{"compound": "Pb₂TlKS₃", "space_group": "C2, No. 5", "method": "r2SCAN+rVV10", "mass density [g cm⁻³]": 6.49, "crystal binding energy relative to isolated atoms [eV atom⁻¹]": 3.39}
{"compound": "Au₃Th", "space_group": "Pmmn, No. 59", "method": "r2SCAN meta-GGA", "mass density [g cm⁻³]": 15.73, "crystal binding energy relative to isolated atoms [eV atom⁻¹]": 4.75, "density of states at the Fermi energy [per eV per atom]": 0.51}